{"compound": "BiI6In2Na", "space_group": "R3", "method": "DFT-HSE06", "remark": "without LO-TO splitting", "highest optical phonon frequency at Γ [cm⁻¹]": 118}
{"compound": "double perovskite IrLa2NaO6", "method": "DFT-r2SCAN", "remark": "without LO-TO splitting", "highest optical phonon frequency at Γ [cm⁻¹]": 680}